First-principles data

At the r2SCAN meta-GGA level, BiMgO2Br (space group P21/m) shows a cell volume (10 atoms) of 197.0 Å³.
According to r2SCAN meta-GGA, Ga<sub>3</sub>InAu<sub>4</sub>Hf<sub>4</sub> (space group P-43m, #215) has a volume of the unit cell (12 atoms) of 247.4 Å³ and a volume per atom of 20.62 Å³.
At the r²SCAN+rVV10 level, ScGeSe (space group R-3m, #166) shows a unit-cell volume (hexagonal axes, 18 atoms) of 421.6 Å³.
According to r2SCAN meta-GGA, Ni<sub>3</sub>Mo (space group Pmmm, #47) has a volume of the conventional unit cell (4 atoms) of 46.67 Å³.
At the DFT (PBEsol) level, Ta3Nb7 (space group C2/m) shows a conventional cell volume of 351.1 Å³ and a number of formula units Z of 2.
According to PET-OMAD-S (machine-learned potential), AlZnLiSc (space group F-43m, #216) has a unit cell volume (16 atoms) of 252.1 Å³ and a volume per atom of 15.76 Å³.
According to PBE+D3, Ca2OF2 (space group Cmmm) has a cell volume (Z = 2) of 147.9 Å³ and a volume per atom of 14.79 Å³.
According to r2SCAN meta-GGA, AgRh<sub>2</sub>Ca<sub>5</sub> (space group I4/mcm, #140) has a unit cell volume (Z = 4) of 846.4 Å³ and a volume per atom of 26.45 Å³.
According to PET-OMat-S (machine-learned potential), BiGaS<sub>2</sub> (space group P2/c, #13) has a unit cell volume of 186.8 Å³ and a number of formula units Z of 2.
According to r2SCAN meta-GGA, Sn<sub>5</sub>Yb<sub>3</sub> (space group Cmcm, #63) has a unit cell volume of 845.4 Å³, a number of formula units Z of 4 and a volume per atom of 26.42 Å³.
At the rVV10 level, Mg<sub>2</sub>CaNAs (space group P4/mmm, #123) shows a volume of the unit cell (Z = 1) of 87.81 Å³.
At the r2SCAN meta-GGA level, GaAl<sub>2</sub>La<sub>3</sub>Ca<sub>6</sub>N<sub>3</sub> (space group C2/m, #12) shows a unit cell volume (Z = 2) of 728.4 Å³ and a volume per atom of 24.28 Å³.
According to DFT (PBEsol), TiZrHf<sub>2</sub>O<sub>8</sub> (space group Pmm2, #25) has a cell volume V (12 atoms) of 235.0 Å³.
At the r2SCAN meta-GGA level, AcWO4Cl (space group C2/m) shows a unit cell volume (Z = 4) of 593.3 Å³.
At the r2SCAN meta-GGA level, Co<sub>6</sub>MnMo (space group Amm2, #38) (remark: doubtful: the cells may be in different spin or electronic states, so their differences needn't come from the stated change) shows a cell volume V of 182.1 Å³ and a number of atoms in the cell of 16.
According to PET-OMat-S (machine-learned potential), MoAu2 (space group Fd-3m) has a unit-cell volume of 431.9 Å³ and a number of atoms in the cell of 24.
At the r²SCAN+rVV10 level, VHf<sub>3</sub>CN<sub>2</sub> (space group I4mm, #107) shows a unit cell volume of 177.0 Å³ and a number of atoms in the cell of 14.
According to PET-OMat-S (machine-learned potential), Mg<sub>4</sub>SeTe<sub>3</sub> (space group P-6m2, #187) has a conventional cell volume (8 atoms) of 202.3 Å³.
According to LDA+U, MgCu<sub>2</sub>Cd<sub>3</sub>O<sub>6</sub> (space group P4mm, #99) has a unit cell volume of 151.8 Å³ and a number of atoms in the cell of 12.
According to DFT (PBEsol), LuIrCoIn (space group F-43m) has a volume of the conventional unit cell of 262.4 Å³ and a number of atoms in the cell of 16.
At the PET-OMAD-S (machine-learned potential) level, fluorite-type Ga<sub>2</sub>Au shows a cell volume V (Z = 4) of 224.8 Å³.
At the DFT (PBEsol) level, Au<sub>2</sub>SrBa<sub>3</sub>O (space group Cmmm, #65) shows a conventional cell volume (Z = 4) of 874.9 Å³.
According to r2SCAN meta-GGA, Mo<sub>2</sub>Hg<sub>2</sub>O<sub>7</sub> (space group P2/c, #13) has a unit-cell volume (Z = 2) of 335.3 Å³.
According to r2SCAN meta-GGA, AuCuBaP<sub>4</sub> (space group Fdd2, #43) has a conventional cell volume (Z = 8) of 1239 Å³ and a volume per atom of 22.13 Å³.
According to PET-OMat-S (machine-learned potential), SnWV<sub>6</sub> (space group Pm-3, #200) has a cell volume of 117.9 Å³ and a number of atoms in the cell of 8.
According to DFT-LDA, VB (space group Fm-3m) has a unit cell volume (Z = 4) of 74.66 Å³ and a volume per atom of 9.333 Å³.
At the HSE06 hybrid DFT level, In<sub>3</sub>AgZn<sub>2</sub>Ba<sub>6</sub> (space group Immm, #71) shows a conventional cell volume (Z = 2) of 895.8 Å³.
At the PET-OMat-S (machine-learned potential) level, Hg<sub>3</sub>BeSeTe<sub>3</sub> (space group R3m, #160) shows a unit-cell volume (hexagonal axes) of 760.9 Å³, a number of formula units Z of 3 and a volume per atom of 31.70 Å³.
According to SCAN+rVV10, YScP2 (space group R-3m) has a unit-cell volume (hexagonal axes) of 247.5 Å³ and a number of formula units Z of 3.
According to r²SCAN+U, VNp<sub>2</sub>Ba<sub>3</sub>O<sub>9</sub> (space group Cc, #9) has a cell volume V (60 atoms) of 925.8 Å³.
At the HSE06 hybrid DFT level, AuK<sub>3</sub>Br<sub>2</sub> (space group Immm, #71) shows a unit cell volume of 457.2 Å³, a number of atoms in the cell of 12 and a volume per atom of 38.10 Å³.
At the PET-MAD-S 1.6 (machine-learned potential) level, LaSF (space group P4/nmm) shows a unit cell volume of 114.7 Å³ and a number of formula units Z of 2.